Simulation summary

## tetragonal Cu2RhHf3 in No. 123
SevenNet-l3i5 (machine-learned potential) results
compression modulus: 152 GPa